compound	space group	functional	magnetic moment per formula unit [μB]
rhombohedral Br₈MnSn₃	R3̄m	r²SCAN+U+rVV10	0.00
rhombohedral Bi₃Na₈Nb₄O₂₄Sb	R3	r2SCAN	0.00